Ca3Se4Y (Cmmm, no. 65) by r2SCAN+rVV10 => bare Drude plasma energy 3.39 eV, minimum unscreened plasma energy over polarizations 3.21 eV, energy of the lowest plasmon mode 1.51 eV, onset of interband transitions 3.67 eV, width of the transparent window on the high-energy side of the plasmon 2.16 eV, absorptance averaged over the solar spectrum in the opaque limit 69 %
ordered MgTe0.25Se0.5S0.25 (001) (P-4m2, no. 115), outermost layer a half-occupied layer of Te, subsurface Mg by r2SCAN+rVV10 => surface energy σ 0.93 J/m²
Al2BaTe4 (P4/nbm, no. 125) by r2SCAN+rVV10 => bulk modulus B 26 GPa
hexagonal Zr (0001) covered by orthorhombic NiSi (111), coincidence cell 4 by r2SCAN+rVV10 => W_sep 4.50 J/m², minimum atom–atom distance between film and substrate 2.52 angstrom, contact potential difference Φ(NiSi) − Φ(Zr) 0.159 eV
CaPbPt (Pnma, no. 62) by r²SCAN => average volume per atom 23.6 Å³ per atom
orthorhombic SiS2 (Ibam), Mg substituting for Si, 1 in 12 by LMBJ => net μ_spin per cell 2 μ_B, largest local magnetic moment (spin contribution) 0.322 μ_B
FeGd3O6 (Cmc21, no. 36), T/K = 600 by r2SCAN+U => lattice thermal conductivity along the a axis within a single 100 nm grain 1.9 W m⁻¹ K⁻¹, b-axis κ_ph within one 100 nm crystallite 1.7 W m⁻¹ K⁻¹, grain-interior phonon thermal conductivity parallel to c at 100 nm grain size 2.4 W m⁻¹ K⁻¹
CdCl2-type CoCl2 (R-3m) by r2SCAN+U+rVV10 and HSE06 => wavenumber ν̃ of the most intense IR line 220 1/cm, maximum IR mode intensity 325 km/mol, sum of infrared (IR) band intensities 379 km/mol, wavenumber of the highest-lying longitudinal polar phonon 290 1/cm
As2BaNi (Fmm2, no. 42) by r²SCAN => crystal density 6.06 g/cm^3
AuPd4Pt3 (C2/m, no. 12) by r²SCAN => average Bader volume of Pd 14.2 Å3, average Bader volume of Pt 16.5 Å3, average Bader volume of Au 16.6 Å3
SnS (Ama2) by r2SCAN+rVV10 => bulk modulus B 25 GPa [measured: SnS (alpha): bulk modulus 36.6 GPa]
I4/mmm TiH2(101) on Fm-3m Al(100), fit 3 by r2SCAN+rVV10 => W_sep 1.92 J/m², minimum atom–atom distance between film and substrate 1.88 angstrom, contact potential difference Φ(TiH2) − Φ(Al) -0.306 eV
1T-molybdenum ditelluride by HSE => average DOS within approximately ±0.2 eV of the Fermi level 0.274 states/eV per atom, average v_F 4.054 10⁵ m/s
CoMoNb2 (110) (Fm-3m, no. 225), t_film = 6.6 Å by r²SCAN (remark: doubtful) => workfunction 4.52 eV
MgSe4SnTl2 (I-42m, no. 121) by r2SCAN+rVV10 => E_hull 0.0 meV atom⁻¹, cohesive energy per atom 3.33 eV/atom, crystal density 6.54 g/cm^3, spin-orbit-corrected formation energy per atom -0.696 eV/atom
CaPd5Sn (P4/mmm, no. 123) by r²SCAN => shear modulus 35.7 GPa, Young's modulus E 97.2 GPa, Poisson's ratio ν 0.36, crystal density 9.11 g/cm^3, bulk modulus B 117 GPa, A^U 1.1